When CuSe2Cl (P2_1/c) is calculated with r2SCAN+rVV10, the unit cell volume is 372.3 Å³, the number of formula units Z is 4 and the volume per atom is 23.27 Å³.

We ran AM05 on alpha-cristobalite silicon dioxide and found that its unit cell volume is 185.5 Å³, its number of formula units Z is 4 and its volume per atom is 15.46 Å³.

We ran r2SCAN+rVV10 on PtCo2Ge4 (R-3m) and found that its unit cell volume (hexagonal axes) is 309.6 Å³ and its number of atoms in the cell is 21.

When SrAg2Bi4 (P-3m1) is calculated with r²SCAN, the unit cell volume (7 atoms) is 232.3 Å³ and the volume per atom is 33.19 Å³.

We ran optPBE-vdW on In4P2AsSb (P3m1) and found that its unit cell volume is 240.1 Å³, its number of atoms in the cell is 8 and its volume per atom is 30.01 Å³.

We ran AM05 on Ag4InSn3Sb4 (Pm) and found that its unit cell volume (Z = 1) is 276.9 Å³.

When MnPd3Au12 (P4/mmm) is calculated with r²SCAN, the unit cell volume (16 atoms) is 269.9 Å³.

When CsSrPd3Sb3 (C2/m) is calculated with r2SCAN+rVV10, the unit cell volume (Z = 4) is 850.6 Å³.

We ran r²SCAN on Ca3NiPd (P2_1/m) and found that its unit cell volume (10 atoms) is 249.5 Å³ and its volume per atom is 24.95 Å³.

When Ti4GaSiN2 (P-6m2) is calculated with r²SCAN, the unit cell volume is 100.6 Å³, the number of atoms in the cell is 8 and the volume per atom is 12.58 Å³.

When Sn3SeTe2 (I4/mmm) is calculated with WC, the unit cell volume is 363.6 Å³ and the number of atoms in the cell is 12.

When MgCu2S2 (P-3m1) is calculated with mBEEF, the unit cell volume (5 atoms) is 77.19 Å³.

We ran PET-OMAD-S (machine-learned potential) on ordered W0.5Mo0.5O3 (Imma) and found that its unit cell volume is 446.4 Å³, its number of atoms in the cell is 32 and its volume per atom is 13.95 Å³.

We ran r2SCAN+rVV10 on TlSn2Se3 (Immm) and found that its unit cell volume is 322.6 Å³ and its number of formula units Z is 2.

We ran r2SCAN+U on 2H-strontium nickelate and found that its unit cell volume (Z = 2) is 118.6 Å³.

We ran GGA-PBEsol on LiY2RuO6 (C2/m) and found that its unit cell volume (Z = 2) is 223.8 Å³.

When Li4Ni3GaGe2 (R3m) is calculated with r²SCAN, the unit cell volume (hexagonal axes, 30 atoms) is 359.7 Å³ and the volume per atom is 11.99 Å³.

When RbKZrCl6 (I-4) is calculated with GGA-PBEsol, the unit cell volume (Z = 2) is 514.1 Å³.

When LaCo8Si5 (I4/mcm) is calculated with r²SCAN, the unit cell volume is 698.9 Å³ and the number of formula units Z is 4.

We ran r²SCAN on NiAl2O4 (nickel aluminum oxide) (Fd-3m) and found that its unit cell volume is 528.1 Å³ and its number of formula units Z is 8.

We ran PBE+D3(BJ) on zinc-blende CdTe (F-43m) and found that its unit cell volume is 281.3 Å³, its number of atoms in the cell is 8 and its volume per atom is 35.17 Å³.

We ran r2SCAN+U on Sm2Mn2O7 (Fd-3m) and found that its unit cell volume (Z = 8) is 1021 Å³.

When CrO3 (chromium(VI) oxide) (Pnma) is calculated with r2SCAN+rVV10, the unit cell volume is 216.8 Å³ and the number of formula units Z is 4.

We ran r²SCAN on ordered Mg7In0.5Al0.5 (P4/mmm) and found that its unit cell volume is 353.4 Å³ and its number of atoms in the cell is 16.

We ran HSE on RbPtIn3Pb (Pmm2) and found that its unit cell volume is 204.3 Å³ and its number of atoms in the cell is 6.

We ran PET-OMat-S (machine-learned potential) on Ge2Si2C (Imm2) and found that its unit cell volume (20 atoms) is 346.1 Å³.

We ran r2SCAN+U+rVV10 on NaTiSnCl6 (C2/c) and found that its unit cell volume is 913.3 Å³, its number of atoms in the cell is 36 and its volume per atom is 25.37 Å³.

When AlBNAs (Pmm2) is calculated with GGA-PBEsol, the unit cell volume (Z = 1) is 48.60 Å³.

When rock-salt tin monotelluride is calculated with r²SCAN, the unit cell volume is 258.4 Å³ and the number of atoms in the cell is 8.

When Cu2SiO3 (Amm2) is calculated with r²SCAN, the unit cell volume is 441.1 Å³ and the number of formula units Z is 4.

We ran SevenNet-0 (machine-learned potential) on KCuVN2 (P-4m2) and found that its unit cell volume (5 atoms) is 76.22 Å³.

When Ru5Ir7 (Cm) is calculated with r²SCAN, the unit cell volume (24 atoms) is 333.8 Å³.